Simulation summary

HfMoRu [P-3m1]
functional: r²SCAN
volume of the conventional unit cell (6 atoms): 98.40 Å³

TaW$_{6}$ [#148]
functional: GGA-PBEsol
unit-cell volume (hexagonal axes, Z = 3): 334.7 Å³
volume per atom: 15.94 Å³

Ca2Au9Zn2Sn [C222]
functional: r²SCAN
unit cell volume: 539.6 Å³
number of formula units Z: 2
volume per atom: 19.27 Å³

Mg$_{4}$In$_{3}$Sn [#123]
functional: AM05
unit cell volume: 183.8 Å³
number of formula units Z: 1